hybrid DFT (HSE06) run on In1 La1 Rh1(10-10) surface in P-62m, #189, 13.1 Å film finished: work function φ = 2.8 eV
DFT (r2SCAN) run on Pd5 Pt5 Y2 in Pmmm, #47 finished: real permittivity ε′ at 633 nm = -9.9, imaginary dielectric function ε_2(633 nm) = 20
DFT (r2SCAN) run on Cs1 F1 O2 Se1(010) surface in Pnma, #62 (remark: about 0.7 eV less on a face of like energy) finished: semilocal ionisation potential IP = E_vac − E_V = 6.59 eV, surface electron affinity (semilocal DFT) = 3.45 eV
DFT (r2SCAN) run on Au4 In3 Sb1 in Pmm2, #25 finished: ε_2^inter(0.5 eV) = 143, ε_2^inter(0.75 eV) = 99, ε_2^inter(1 eV) = 63, ε_2^inter(1.25 eV) = 45, ε_2^inter(1.5 eV) = 33, ε_2^inter(2 eV) = 20
r2SCAN+rVV10 run on ZrSe3 monolayer in contact with PdTe2 finished: unrelaxed work of separation W_sep = 0.289 J m-2, vertical separation d_z at the interface = 3.457 Å, work function Φ of the contact = 4.800 eV, E_vac(with sheet) − E_vac(without sheet) = 0.143 eV
DFT (r2SCAN) run on Ag2 Ca4 Ga1 in R-3m, #166 finished: V/N = 28 A^3/atom
r2SCAN+U run on Ni1 O4 Se1 in C2/c, #15 finished: Curie-Weiss temperature θ_CW = -29 K
DFT (r2SCAN) run on Pt6InAl in P4/mmm finished: shear modulus G = 75.5 GPa, E = 204 GPa, ν = 0.35, ρ = 17.6 g/cc, K = 231 GPa, Ranganathan–Ostoja-Starzewski anisotropy index = 0.41
r2SCAN+rVV10 run on C10H8N4O14SYb2 in C2/c finished: width of the fully spin-polarized energy window below the VBM = 0.02 eV, onset of opposite-spin states above the bottom of the conduction band = 2.93 eV
hybrid DFT (HSE06) run on C in P6/mmm finished: theoretical energy gap between occupied and unoccupied states = 0.000 eV
r2SCAN+rVV10 with HSE06 band edges run on Bi5 Rb1 Te8 in C2/m, #12, vacancy on the Te sublattice (V_Te), site 4i at 0.07 0 0.67 (remark: further charges may be stable) finished: emission linewidth at 300 K for electron capture by the +1 charge state = 0.28 eV
r2SCAN+rVV10 run on Bi1 P1 Si1 in Cc, #9 (remark: metallic, and in good metals electrons carry most of the heat) finished: ratio of bulk modulus to shear modulus = 2.19, longitudinal sound velocity = 3.37 km s⁻¹, shear wave velocity = 1.80 km s⁻¹, average sound speed v_avg = 2.01 km s⁻¹, θ_D = 205 K, κ_L,min = 0.45 W/(m·K)